Compound; Space group; Method; Result
Au1 Cu5 Zn2; Pbam; r2SCAN meta-GGA; "principal component of the electric field gradient at the zinc site 0.88 ×10²¹ V/m²; Zn quadrupolar asymmetry parameter η_Q 0.61; magnitude of the Zn quadrupole coupling constant 2.61 MHz; highest pure quadrupole resonance frequency of zinc 0.736 MHz"
Co2Ni5Pd4; C2/m; r2SCAN meta-GGA; "principal component of the electric field gradient at the cobalt site 3.31 ×10²¹ V/m²; Co quadrupolar asymmetry parameter η_Q 0.42; magnitude of the Co quadrupole coupling constant 33.6 MHz; highest pure quadrupole resonance frequency of cobalt 7.06 MHz"